Simulation summary

Compound, Space group, Functional, Result
orthorhombic InPt2La2, Cmmm, r²SCAN, number of electrons in occupied 5d states per La atom 2.1; band center ε_5d − EF of occupied La states -2.74 eV; number of electrons in occupied 4f states per La atom 0.2; band center ε_4f − EF of occupied La states -2.27 eV; number of electrons in occupied 5d states per Pt atom 8.9; band center ε_5d − EF of occupied Pt states -3.35 eV
cubic HfB4H16, P-43m, HSE, calculated bandgap 6.74 eV